At the r²SCAN level, CrNi<sub>14</sub>Si (P4/mmm) shows a hull distance of 32 meV/atom, a cohesive energy (E<sub>coh</sub>) of 4.66 eV/atom, a density of states at the Fermi level of 1.10 per eV per atom, an unrenormalised electronic heat capacity coefficient of 41.4 mJ/(mol K²) and a crystal density of 8.80 g/cc.

Measurements on Fe0.5Ni0.5As2 (alloy, loellingite, Pnnm) find a density of 7.28 g/cm³. According to r²SCAN, FeNiAs4 (P2/m) has a hull distance of 0.0 meV/atom, a cohesive energy (E<sub>coh</sub>) of 3.68 eV/atom, a density of states at the Fermi level of 0.18 per eV per atom, an unrenormalised electronic heat capacity coefficient of 2.52 mJ/(mol K²) and a crystal density of 7.29 g/cc.